Compound, Symmetry, Method, Unit-cell volume (12 atoms) [Å³]
monoclinic InC2, P21/m, r2SCAN+rVV10, 202.2